Calculated properties

ordered KIn$_{0.5}$Al$_{0.5}$F$_{4}$ (P1); r²SCAN; static dielectric constant 5.9
Co$_{2}$NbMoO$_{8}$ (P1); r²SCAN; density ρ 4.97 g/cc; decomposition energy ΔE$_{d}$ (compound minus competing phases) 61 meV per atom; E$_{coh}$ 5.67 eV/atom
Li$_{2}$CoO$_{3}$ (C2/m); HSE; calculated direct gap E$_{g}$^dir 2.88 eV; density ρ 4.23 g/cc
BaV2H2 (P-3m1); MACE-MPA-0 (machine-learned potential); softest optical mode frequency at q = 0 (negative if unstable) 73.44 1/cm